Computed values

When Ca6 Ga18 In1 La5 O6 S36 (space group #1) is calculated with HSEsol, the cell volume is 1525 Å³ and the number of formula units Z is 1.

We ran PBE+U on O17 Rb3 Ti7 V1 (space group #8) and found that its conventional cell volume is 759.9 Å³ and its number of formula units Z is 2.

We ran PET-OMAD-S+D3(BJ) (machine-learned potential) on Pt1 S3 Se1 Sn1 (space group #6) and found that its volume of the conventional unit cell (6 atoms) is 115.4 Å³.

When As1 Sc2 Se1 (space group #12) is calculated with DFT (PBEsol), the unit cell volume is 158.3 Å³, the number of atoms in the cell is 8 and the volume per atom is 19.79 Å³.

We ran r2SCAN meta-GGA on SrZnIn (space group P63/mmc) and found that its volume of the unit cell is 165.2 Å³, its number of formula units Z is 2 and its volume per atom is 27.54 Å³.

When KSn2Br5 (space group I4/mcm) is calculated with r²SCAN+rVV10, the volume of the conventional unit cell is 984.6 Å³, the number of atoms in the cell is 32 and the volume per atom is 30.77 Å³.

We ran r²SCAN+rVV10 on Au1 La2 N1 (space group #62) and found that its unit cell volume (Z = 4) is 403.4 Å³.

We ran DFT (PBEsol) on CsKBrI (space group R3m) and found that its unit cell volume (hexagonal axes) is 535.2 Å³ and its number of atoms in the cell is 12.

When ordered Li2Mg0.5Hg0.5 (space group #164) is calculated with r2SCAN meta-GGA, the cell volume V (6 atoms) is 109.0 Å³ and the volume per atom is 18.16 Å³.

When Pt1 S6 Sn2 (space group #12) is calculated with r²SCAN+D3(BJ), the cell volume V (Z = 2) is 388.9 Å³ and the volume per atom is 21.60 Å³.

We ran r²SCAN+rVV10 on B2 H9 K3 (space group #164) and found that its unit cell volume (Z = 1) is 185.4 Å³ and its volume per atom is 13.24 Å³.

We ran r2SCAN meta-GGA on ScRu2Si (space group Cmcm) and found that its unit cell volume (16 atoms) is 236.8 Å³.

When Cs2 I3 K1 (space group #164) is calculated with DFT (PBEsol), the conventional cell volume is 308.1 Å³ and the number of formula units Z is 1.

When Cs1 Ni12 Sr7 (space group #156) is calculated with r²SCAN+rVV10, the unit cell volume (Z = 1) is 504.8 Å³ and the volume per atom is 25.24 Å³.

When Rb2K2PtH4 (space group I4/mmm) is calculated with r²SCAN+rVV10, the volume of the unit cell (Z = 2) is 405.9 Å³.

When B1 Ga1 Sb2 Si4 (space group #82) is calculated with r2SCAN meta-GGA, the unit cell volume is 340.9 Å³, the number of formula units Z is 2 and the volume per atom is 21.30 Å³.